Computed values

We ran DFT (r2SCAN) on Y2Ni2Sn (space group P2/m, no. 10) and found that its calculated band gap is 0.00 eV.
We ran r2SCAN with hybrid band edges on amorphous LaScO3 on 4H-SiC (remark: a learned potential made the glass) and found that its hole barrier is 2.288 eV.
We ran DFT (r2SCAN) on amorphous As35Se45S20 (remark: a learned potential made the glass) and found that its static dielectric constant is 10.819.
We ran r2SCAN+rVV10 on SnPTe3 (space group Pc, no. 7) and found that its formation energy is -0.04 eV per atom.